DFT results

Calculations on KTl (space group Cmce) with r2SCAN yield a B/G ratio of 2.78, a longitudinal wave velocity of 1.85 km s⁻¹, a v_t of 0.92 km s⁻¹, an average speed of sound of 1.03 km s⁻¹, a Debye temperature of 89 K and a lower limit of lattice thermal conductivity of 0.18 W/(m·K). Calculations on SrAgMnTe3 (space group P2_1/m) with r2SCAN+rVV10 (remark: metallic, and in good metals electrons carry most of the heat) yield a B/G ratio of 3.49, a longitudinal wave velocity of 2.85 km s⁻¹, a v_t of 1.30 km s⁻¹, an average speed of sound of 1.46 km s⁻¹, a Debye temperature of 144 K and a lower limit of lattice thermal conductivity of 0.33 W/(m·K). Calculations on TaMnRhPt (space group Pmmm) with r2SCAN (remark: metallic, and in good metals electrons carry most of the heat) yield a B/G ratio of 2.17, a longitudinal wave velocity of 4.95 km s⁻¹, a v_t of 2.65 km s⁻¹, an average speed of sound of 2.96 km s⁻¹, a Debye temperature of 358 K and a lower limit of lattice thermal conductivity of 0.94 W/(m·K). With r2SCAN, we obtain for TiV3W4 (space group Pmmm) (remark: metallic, and in good metals electrons carry most of the heat) a B/G ratio of 4.74, a longitudinal wave velocity of 4.84 km s⁻¹, a v_t of 1.97 km s⁻¹, an average speed of sound of 2.22 km s⁻¹, a Debye temperature of 270 K and a lower limit of lattice thermal conductivity of 0.81 W/(m·K). With r2SCAN, we obtain for CaZrTi2O7 (space group P-1) a B/G ratio of 1.89, a longitudinal wave velocity of 8.18 km s⁻¹, a v_t of 4.55 km s⁻¹, an average speed of sound of 5.07 km s⁻¹, a Debye temperature of 668 K and a lower limit of lattice thermal conductivity of 1.9 W/(m·K). Calculations on Cu5AgZn2 (space group Amm2) with r2SCAN (remark: metallic, and in good metals electrons carry most of the heat) yield a B/G ratio of 3.25, a longitudinal wave velocity of 4.65 km s⁻¹, a v_t of 2.17 km s⁻¹, an average speed of sound of 2.44 km s⁻¹, a Debye temperature of 312 K and a lower limit of lattice thermal conductivity of 0.92 W/(m·K). With r2SCAN, we obtain for Zr8Sn2C3N3 (space group P-3m1) (remark: metallic, and in good metals electrons carry most of the heat) a B/G ratio of 1.57, a longitudinal wave velocity of 6.82 km s⁻¹, a v_t of 4.00 km s⁻¹, an average speed of sound of 4.44 km s⁻¹, a Debye temperature of 534 K and a lower limit of lattice thermal conductivity of 1.4 W/(m·K). Calculations on CaPtPb (space group Pnma) with r2SCAN (remark: metallic, and in good metals electrons carry most of the heat) yield a B/G ratio of 3.58, a longitudinal wave velocity of 3.13 km s⁻¹, a v_t of 1.41 km s⁻¹, an average speed of sound of 1.59 km s⁻¹, a Debye temperature of 165 K and a lower limit of lattice thermal conductivity of 0.40 W/(m·K).